{"formula": "monoclinic Hg3PbSe3Te", "sg": "Cm", "xc": "DFT (PBEsol)", "enthalpy of formation [eV/atom]": -0.20}
{"formula": "orthorhombic CdCl8Pb3", "sg": "C222", "xc": "r²SCAN shifted to the HSE06 gap + SOC", "long-wavelength refractive index": 2.01, "high-frequency dielectric constant": 4.03, "optical constant n at 589 nm": 2.12, "birefringence Δn at long wavelengths": 0.099, "birefringence Δn at 589 nm": 0.160, "direct absorption onset at α = 1 μm⁻¹ [eV]": 2.74}
{"formula": "rhombohedral F12Rb2SrZn3", "sg": "R-3m", "xc": "DFT (r2SCAN)", "Sr 4d projected DOS at the Fermi level (states/eV per Sr atom)": 0.007, "Zn 3d projected DOS at the Fermi level (states/eV per Zn atom)": 0.41, "F 2p projected DOS at the Fermi level (states/eV per F atom)": 0.24}
{"formula": "HfV6Sn4", "sg": "R-3m", "xc": "DFT (r2SCAN)", "magnetization M [μ_B/atom]": 0.03}
{"formula": "K2NaScAs2", "sg": "Ibam", "xc": "r²SCAN+rVV10", "c-axis electron effective mass [m_e]": 1.2, "effective mass of electrons along the crystallographic b axis [m_e]": 1.6, "electron effective mass along the a axis [m_e]": 2.3}
{"formula": "rhombohedral RbS2Y", "sg": "R-3m", "case": "Mg atom occupying an Y lattice site, in the growth that favours it most", "xc": "r²SCAN+rVV10 with HSE06 band edges", "formation energy for EF in the middle of the band gap [eV]": 0.42}
{"formula": "orthorhombic Mg2MnSe4Sr", "sg": "Cmcm", "xc": "DFT (r2SCAN)", "computed min. direct gap [eV]": 2.26}
{"formula": "2-manganese tetraphosphide", "case": "H at an interstitial site, in the growth that favours it most", "xc": "r²SCAN with HSE06 band edges", "defect formation energy of the +1 charge state for EF at the valence band edge [eV]": 0.72, "defect formation energy of the 0 charge state for EF at the valence band edge [eV]": 1.62, "defect formation energy of the -1 charge state for EF at the valence band edge [eV]": 3.03}